DFT results

Calculations on hafnium(IV) carbide (space group R3m) with PET-MAD-S 1.6 (machine-learned potential) yield a volume of the unit cell (hexagonal axes, 66 atoms) of 1044 Å³.